Computed values

[BLYP] CsCl-type TlBr (Pm-3m): unit cell volume = 73.54 Å³, number of formula units Z = 1
[PBEsol] Rh2AgGe (No. 123): conventional cell volume (Z = 1) = 57.41 Å³
[HSE06] ScCo2TaO6 (No. 146) (remark: doubtful: the cells may be in different spin or electronic states, so their differences needn't come from the stated change): unit cell volume (hexagonal axes) = 315.6 Å³, number of formula units Z = 3
[r²SCAN+rVV10] Sr4Sb2O (No. 107): cell volume = 423.5 Å³, number of formula units Z = 2